formula & space group & functional & states at the Fermi level [per eV per atom] \\
\hline
Ba3PtSn3 & C2/m & r2SCAN & 0.51 \\
Ca2 Fe7 Mn1 O24 Sr6 & Cmm2, no. 35 & r2SCAN+U & 0.11 \\
As1 Au2 Ba2 P1 & P-6m2, no. 187 & r2SCAN+rVV10 & 0.060 \\
Mn3 Rh4 Si1 & I4/mmm, no. 139 & r2SCAN & 0.54 \\
Mg8Pd & I4/mmm & r2SCAN & 0.30 \\
Mn4 P3 Zr2 & P-62m, no. 189 & r2SCAN & 0.44 \\
Ni1 Pt1 Zr2 & P2$_1$/m, no. 11 & r2SCAN & 0.45 \\
Au3 K1 Si2 & C2/m, no. 12 & r2SCAN & 0.11 \\
Fe2 Ni8 Rh1 & C2/m, no. 12 & r2SCAN & 0.86 \\
HgPu2F7 & P-1 & r2SCAN+U & 0.76 \\
Fe3 Rh5 & Cmmm, no. 65 & r2SCAN & 0.65 \\
Fe3 Nb1 & R-3m, no. 166 & r2SCAN & 1.02 \\